Simulation summary

Rb2SBr4I2 (space group C2/m) by BEEF-vdW => unit cell volume (Z = 2) 686.9 Å³
Pd3TeSe5 (space group R3) by SOGGA => cell volume V (hexagonal axes, 27 atoms) 528.7 Å³, volume per atom 19.58 Å³
WMoN2 (space group Pmc21) by DFT-PBEsol => unit-cell volume 79.39 Å³, number of atoms in the cell 8
TcCoNi (space group Pnma) by DFT-PBEsol => unit cell volume (12 atoms) 136.1 Å³, volume per atom 11.34 Å³
Pd3In5Al (space group P3m1) by DFT-PBEsol => cell volume V 185.7 Å³, number of atoms in the cell 9
CuAlCl4 (space group C2) by DFT-PBEsol (remark: doubtful: it relaxed to a cell whose proportions differ from the given one's by over 8%) => volume of the conventional unit cell 292.5 Å³, number of formula units Z 2
Ba2ZnBiSb (space group Cmc21) by DFT-PBEsol => volume of the unit cell 719.0 Å³, number of atoms in the cell 20
simple cubic Sn by DFT-PBEsol => unit-cell volume (1 atom) 27.72 Å³
Hf2NbCN2 (space group I4mm) by DFT-PBEsol => volume of the unit cell (Z = 2) 135.8 Å³
Bi3S4 (space group C2/m) by rev-vdW-DF2 => cell volume (Z = 2) 365.2 Å³
fluorite-type PtSn2 (space group Fm-3m) by SCAN => unit cell volume 262.8 Å³, number of formula units Z 4, volume per atom 21.90 Å³
Bi2In2Sb2Se9 (space group C2/m) by SCAN+rVV10 => cell volume 819.9 Å³, number of atoms in the cell 30
Ti3V (space group Cmcm) by BEEF-vdW => volume of the unit cell 260.8 Å³, number of atoms in the cell 16
NaTaO3 (space group R-3c) by DFT-HSE06 => unit cell volume (hexagonal axes, 30 atoms) 354.9 Å³
Mg3Zn2O5 (space group I4/mmm) by MACE-MPA-0+D3(BJ) (machine-learned potential) => cell volume V 192.2 Å³, number of atoms in the cell 20, volume per atom 9.612 Å³
Ba3La (space group Fm-3m) by PET-OMat-S (machine-learned potential) => unit cell volume 882.4 Å³, number of formula units Z 4